First-principles data

(10-12) BaCa2Te3 surface [P-3m1], outermost layer Te, subsurface BaCa2Te; r2SCAN+rVV10; surface energy γ: 0.42 J/m2
C13H15ClO [P-1]; hybrid DFT (HSE06); calculated direct gap Eg^dir: 3.52 eV; bandgap calculated with spin–orbit coupling (SOC): 3.51 eV
Cu2In2SeS3 [C2]; DFT (r2SCAN); occupied Se 4p band center relative to the valence band maximum: -3.57 eV; number of electrons in occupied 3p states per S atom: 4.8; occupied S 3p band center relative to the valence band maximum: -4.12 eV
catamarcaite (Cu6GeWS8), temp. 600 K; DFT (r2SCAN); a-axis lattice thermal conductivity: 2.9 W/m·K; lattice thermal conductivity along [010]: 2.9 W/m·K; lattice thermal conductivity κl in the c direction: 2.3 W/m·K
MgCd5HgTe7 [P1], As(Te) defect (site 5 of 7), 1 out of 14; r2SCAN+rVV10+SOC (remark: doubtful: it includes the strain energy of another functional's geometry); substitution energy E_sub: 1.42 eV
Hf3Ni4Sb4 [I-42m]; r2SCAN+SOC (remark: The undoped crystal's own electrons and holes change the coefficient by 10 μV/K or more up to 10¹⁸ per cm³ at 600 K and up to 10¹⁹ at 900 K, and the second set's often at heavier doping and lower temperature too. Those values, of which some even have their sign reversed, hang on the gap, and on giving electrons and holes the same relaxation time. HSE06 gives these bands a gap of 0.84 eV); Seebeck coefficient S (undoped, DOS scattering, 600 K): -394 uV/K; Seebeck coefficient S (undoped, DOS scattering, 900 K): -315 uV/K
ScIr2Al [Fm-3m]; DFT (r2SCAN); volume-normalised absorption cross-section of a small spherical particle in water over 400–700 nm: 17 μm²/μm³; volume-normalised absorption cross-section of a small spherical particle in water over 700–1350 nm: 3.3 μm²/μm³
C14H8N2O4 [Pc]; r2SCAN+rVV10; ΔE_hull: 346 meV/atom; energy of cohesion: 5.41 eV atom⁻¹; calculated density: 1.61 g/cm3